First-principles data

Mg5ZnO6 [P-4m2], at 3 GPa by PET-OMAD-S (machine-learned potential) -> isotropic average of the lattice thermal conductivity tensor at 300 K 24.57 W/(m K), κL perpendicular to c at 300 K 22.86 W/(m K), c-axis component of the lattice thermal conductivity tensor at 300 K 28.00 W/(m K), orientation-averaged phonon thermal conductivity at 300 K for isotopically pure material 25.95 W/(m K)
AlBAs2 [P-4m2], -0.5% biaxial strain in the (001) plane by PET-OMAD-S+D3(BJ) (machine-learned potential) -> isotropic average of the lattice thermal conductivity tensor at 300 K 77.99 W/(m K), κL perpendicular to c at 300 K 85.95 W/(m K), c-axis component of the lattice thermal conductivity tensor at 300 K 62.08 W/(m K), orientation-averaged phonon thermal conductivity at 300 K for isotopically pure material 78.94 W/(m K)